DFT results

[r2SCAN meta-GGA] Ba2 S3 Sn1 (C2/c): ⟨d⟩ from the Ba site to its 6 NNs = 3.172 Å